Calculated properties

- Fe5Si3O12 (Cc, No. 9): r2SCAN+U shifted to the HSE06 gap refractive index extrapolated to infinite wavelength 1.96, ε_inf 3.82, index of refraction at 589 nm 2.02, optical birefringence (λ → ∞) 0.004, birefringence Δn at 589 nm 0.015, threshold energy for direct absorption of 1 per micrometer 2.44 eV
- C15H10Cl2N4O2 (P-1, No. 2): r2SCAN+rVV10 shifted to the HSE06 gap refractive index extrapolated to infinite wavelength 1.82, ε_inf 3.30, index of refraction at 589 nm 1.88, optical birefringence (λ → ∞) 0.313, birefringence Δn at 589 nm 0.353, V-number 18
- CaMg14MnO16 (P4/mmm): r2SCAN+U shifted to the HSE06 gap refractive index extrapolated to infinite wavelength 1.73, ε_inf 3.01, index of refraction at 589 nm 1.75, optical birefringence (λ → ∞) 0.011, birefringence Δn at 589 nm 0.012, V-number 56
- Mg2In2SeS4 (P-3m1): r2SCAN+rVV10 shifted to the HSE06 gap refractive index extrapolated to infinite wavelength 2.39, ε_inf 5.72, index of refraction at 589 nm 2.58, optical birefringence (λ → ∞) 0.184, birefringence Δn at 589 nm 0.377, threshold energy for direct absorption of 1 per micrometer 2.15 eV
- NiH6I2 (C2/m, No. 12): r2SCAN+rVV10 shifted to the HSE06 gap refractive index extrapolated to infinite wavelength 1.86, ε_inf 3.46, index of refraction at 589 nm 1.94, optical birefringence (λ → ∞) 0.450, birefringence Δn at 589 nm 0.540, threshold energy for direct absorption of 1 per micrometer 3.01 eV
- CsK2BS3 (Pmmn, No. 59): r2SCAN+rVV10 shifted to the HSE06 gap refractive index extrapolated to infinite wavelength 1.83, ε_inf 3.34, index of refraction at 589 nm 1.88, optical birefringence (λ → ∞) 0.180, birefringence Δn at 589 nm 0.215, V-number 20
- SrCu2TiS4 (I222, No. 23): r2SCAN shifted to the HSE06 gap refractive index extrapolated to infinite wavelength 2.72, ε_inf 7.42, index of refraction at 589 nm 3.06, optical birefringence (λ → ∞) 0.060, birefringence Δn at 589 nm 0.299, threshold energy for direct absorption of 1 per micrometer 1.30 eV
- RbLuS2 (R-3m, No. 166): r2SCAN+rVV10 shifted to the HSE06 gap refractive index extrapolated to infinite wavelength 2.17, ε_inf 4.69, index of refraction at 589 nm 2.26, optical birefringence (λ → ∞) 0.076, birefringence Δn at 589 nm 0.095, V-number 18
- Rb2KIrF6 (C2/m, No. 12): r2SCAN shifted to the HSE06 gap refractive index extrapolated to infinite wavelength 1.51, ε_inf 2.27, index of refraction at 589 nm 1.52, optical birefringence (λ → ∞) 0.003, birefringence Δn at 589 nm 0.003, V-number 80
- AgBi2SbO6 (R3, No. 146): r2SCAN shifted to the HSE06 gap refractive index extrapolated to infinite wavelength 2.27, ε_inf 5.14, index of refraction at 589 nm 2.36, optical birefringence (λ → ∞) 0.044, birefringence Δn at 589 nm 0.056, V-number 19
- Th(SO4)(TeO3) (P21/c, No. 14): r2SCAN shifted to the HSE06 gap refractive index extrapolated to infinite wavelength 1.84, ε_inf 3.39, index of refraction at 589 nm 1.87, optical birefringence (λ → ∞) 0.052, birefringence Δn at 589 nm 0.058, V-number 42
- Sr2NdPaS6 (P21/c): r2SCAN+rVV10 shifted to the HSE06 gap refractive index extrapolated to infinite wavelength 2.36, ε_inf 5.56, index of refraction at 589 nm 2.50, optical birefringence (λ → ∞) 0.029, birefringence Δn at 589 nm 0.035, V-number 11
- Na3Ca2OsO6 (C2/m, No. 12): r2SCAN shifted to the HSE06 gap refractive index extrapolated to infinite wavelength 1.93, ε_inf 3.72, index of refraction at 589 nm 1.99, optical birefringence (λ → ∞) 0.050, birefringence Δn at 589 nm 0.050, V-number 16
- PbCuF6 (P-1, No. 2): r2SCAN shifted to the HSE06 gap refractive index extrapolated to infinite wavelength 1.72, ε_inf 2.98, index of refraction at 589 nm 1.82, optical birefringence (λ → ∞) 0.236, birefringence Δn at 589 nm 0.376, V-number 6.2
- hexagonal ZnTiO3: r2SCAN shifted to the HSE06 gap refractive index extrapolated to infinite wavelength 2.20, ε_inf 4.83, index of refraction at 589 nm 2.26, optical birefringence (λ → ∞) 0.148, birefringence Δn at 589 nm 0.163, V-number 26
- Ra2LuSbO6 (Fm-3m, No. 225): r2SCAN shifted to the HSE06 gap refractive index extrapolated to infinite wavelength 1.97, ε_inf 3.90, index of refraction at 589 nm 2.00, V-number 46, threshold energy for direct absorption of 1 per micrometer 5.16 eV, calculated blueshift of the absorption onset from the bandgap 0.16 eV
- CdI2-type SiS2 (P-3m1): r2SCAN+rVV10 shifted to the HSE06 gap refractive index extrapolated to infinite wavelength 2.57, ε_inf 6.61, index of refraction at 589 nm 2.69, optical birefringence (λ → ∞) 0.259, birefringence Δn at 589 nm 0.296, threshold energy for direct absorption of 1 per micrometer 3.12 eV
- K3Sm2ErS6 (C2/m, No. 12): r2SCAN+rVV10 shifted to the HSE06 gap refractive index extrapolated to infinite wavelength 2.17, ε_inf 4.69, index of refraction at 589 nm 2.27, optical birefringence (λ → ∞) 0.110, birefringence Δn at 589 nm 0.139, V-number 15
- Tl2ScNpS4 (P2/m, No. 10): r2SCAN+rVV10 shifted to the HSE06 gap refractive index extrapolated to infinite wavelength 2.87, ε_inf 8.22, index of refraction at 589 nm 3.23, optical birefringence (λ → ∞) 0.227, birefringence Δn at 589 nm 0.721, threshold energy for direct absorption of 1 per micrometer 1.38 eV
- AuF2 (Cmce, No. 64): r2SCAN+rVV10 shifted to the HSE06 gap refractive index extrapolated to infinite wavelength 2.32, ε_inf 5.37, index of refraction at 589 nm 2.90, optical birefringence (λ → ∞) 0.917, birefringence Δn at 589 nm 1.698, threshold energy for direct absorption of 1 per micrometer 2.49 eV
- CsKBeH4 (Cmcm, No. 63): r2SCAN shifted to the HSE06 gap refractive index extrapolated to infinite wavelength 1.62, ε_inf 2.62, index of refraction at 589 nm 1.65, optical birefringence (λ → ∞) 0.025, birefringence Δn at 589 nm 0.030, V-number 29
- Bi3O5 (P-1): r2SCAN shifted to the HSE06 gap refractive index extrapolated to infinite wavelength 2.38, ε_inf 5.64, index of refraction at 589 nm 2.60, optical birefringence (λ → ∞) 0.179, birefringence Δn at 589 nm 0.433, threshold energy for direct absorption of 1 per micrometer 2.35 eV
- Cd2GeTe4 (I-4): r2SCAN+rVV10 shifted to the HSE06 gap refractive index extrapolated to infinite wavelength 3.07, ε_inf 9.43, index of refraction at 589 nm 4.00, optical birefringence (λ → ∞) 0.039, birefringence Δn at 589 nm 0.227, threshold energy for direct absorption of 1 per micrometer 1.37 eV
- W3MoSe6S2 (P3m1): r2SCAN+rVV10 shifted to the HSE06 gap refractive index extrapolated to infinite wavelength 3.48, ε_inf 12.1, index of refraction at 589 nm 4.31, optical birefringence (λ → ∞) 0.713, birefringence Δn at 589 nm 1.484, threshold energy for direct absorption of 1 per micrometer 1.85 eV